Simulation summary

With DFT-r2SCAN, we obtain for Ga6MnSm2 (Fm-3m, cubic) a wavelength (dip in reflectance) of 440 nm and a reflectance (dip in reflectance) of 53 %. Calculations on Sr2Ni3Ge5 (Ibam) with DFT-r2SCAN yield a wavelength (dip in reflectance) of 440 nm and a reflectance (dip in reflectance) of 39 %. Calculations on AlGe2LaPt (I4mm, tetragonal) with DFT-r2SCAN yield a wavelength (dip in reflectance) of 460 nm and a reflectance (dip in reflectance) of 49 %. With DFT-r2SCAN, we obtain for CuVZn (I4mm, tetragonal) a wavelength (dip in reflectance) of 400 nm and a reflectance (dip in reflectance) of 49 %. Calculations on Y6CoIn2 (Fm-3m) with DFT-r2SCAN yield a wavelength (dip in reflectance) of 450 nm and a reflectance (dip in reflectance) of 42 %. Calculations on Ga2SbY5 (I4/mcm, tetragonal) with DFT-r2SCAN yield a wavelength (dip in reflectance) of 440 nm and a reflectance (dip in reflectance) of 34 %. With r²SCAN+rVV10, we obtain for HfInS2 (P3m1, trigonal) a wavelength (dip in reflectance) of 550 nm and a reflectance (dip in reflectance) of 21 %. Calculations on CeZn (Pm-3m, cubic) with DFT-r2SCAN yield a wavelength (dip in reflectance) of 650 nm and a reflectance (dip in reflectance) of 57 %. Calculations on Ce6Mg23Sn (Fm-3m, cubic) with DFT-r2SCAN yield a wavelength (dip in reflectance) of 610 nm and a reflectance (dip in reflectance) of 59 %. With r²SCAN+rVV10, we obtain for Ba8Pt3Rh (R-3m, rhombohedral) a wavelength (dip in reflectance) of 420 nm and a reflectance (dip in reflectance) of 26 %. With DFT-r2SCAN, we obtain for Ge3Rh3Sc2Zr (Amm2, orthorhombic) a wavelength (dip in reflectance) of 550 nm and a reflectance (dip in reflectance) of 46 %. With DFT-r2SCAN, we obtain for FeRu4Ta5 (P4/mmm, tetragonal) a wavelength (dip in reflectance) of 630 nm and a reflectance (dip in reflectance) of 51 %.